When platinum monogermanide [#194] is calculated with PET-MAD-S 1.6 (machine-learned potential), the volume of the conventional unit cell is 68.74 Å³ and the number of formula units Z is 2.
We ran OFR2 on MgCu4Sn [F-43m] and found that its volume of the unit cell is 337.2 Å³ and its number of formula units Z is 4.